formula  symmetry  theory  result
CaPtAgGe2  I-4m2  PBEsol+U  unit cell volume (10 atoms) 192.6 Å³
CaAl2As2  R-3m, rhombohedral  DFT-LDA  unit cell volume (hexagonal axes, Z = 3) 335.0 Å³
Ag2PbSnCl6  R3, rhombohedral  PET-OMat-S (machine-learned potential)  unit cell volume (hexagonal axes, 30 atoms) 870.8 Å³
Ag2CuSn2  I4mm  vdW-DF3-opt1  unit cell volume (Z = 2) 193.7 Å³
Ag2CdSnO4  P4mm, tetragonal  rVV10  volume of the conventional unit cell 127.4 Å³; number of atoms in the cell 8
lithium indium molybdate (LiInMo2O8)  C2/c, monoclinic  DFT (PBEsol)  unit cell volume 547.7 Å³; number of formula units Z 4
Mg6ZnAl  Cmmm, orthorhombic  DFT (PBEsol)  conventional cell volume (Z = 2) 322.5 Å³; volume per atom 20.16 Å³
Ti2TaC2  C2/c, monoclinic  r2SCAN meta-GGA  cell volume V (Z = 4) 249.2 Å³
InGaN2  R-3m, rhombohedral  DFT-LDA  cell volume (hexagonal axes) 128.5 Å³; number of formula units Z 3
V3P  I-4, tetragonal  PET-OMat-S (machine-learned potential)  unit-cell volume 412.5 Å³; number of atoms in the cell 32; volume per atom 12.89 Å³
AuCu3-type ScPd3  -  r2SCAN meta-GGA  unit cell volume (Z = 1) 63.07 Å³; volume per atom 15.77 Å³
Ti4Pt2Si3Ge  Amm2, orthorhombic  PET-MAD-S 1.6 (machine-learned potential)  cell volume 300.7 Å³; number of atoms in the cell 20
LaPdGa2Al4  P4/mmm, tetragonal  HSE06 hybrid DFT  unit-cell volume 151.1 Å³; number of formula units Z 1; volume per atom 18.89 Å³
Zr4BN3  Pm-3m, cubic  r2SCAN meta-GGA  unit cell volume 100.9 Å³; number of formula units Z 1; volume per atom 12.61 Å³
KLaSn2O6  I-42m  DFT (PBEsol)  volume of the unit cell (20 atoms) 264.8 Å³; volume per atom 13.24 Å³
CdZn3S2Te2  P3m1, trigonal  Stillinger-Weber (force field)  unit cell volume (8 atoms) 202.9 Å³
Ti3MoCu4  R-3m, rhombohedral  DFT (PBEsol)  unit-cell volume (hexagonal axes, 24 atoms) 330.5 Å³
PtIBr  R-3, rhombohedral  r²SCAN+D4  cell volume (hexagonal axes) 1653 Å³; number of formula units Z 18
CuI2  P4/mmm  PBE+D3(BJ)  unit cell volume 112.2 Å³; number of atoms in the cell 3; volume per atom 37.39 Å³
W4PdGaS8  F-43m, cubic  HSE12s  cell volume (56 atoms) 1005 Å³
KCdBi  P4/nmm, tetragonal  DFT-LDA  unit cell volume 186.4 Å³; number of atoms in the cell 6
Pt  Fm-3m  PW91  volume of the conventional unit cell 62.76 Å³; number of atoms in the cell 4
ZrTi2InB  P4/mmm, tetragonal  r²SCAN+SOC  unit cell volume (5 atoms) 87.51 Å³
Zn3Al2  R-3m, rhombohedral  r2SCAN meta-GGA  conventional cell volume (hexagonal axes) 226.5 Å³; number of formula units Z 3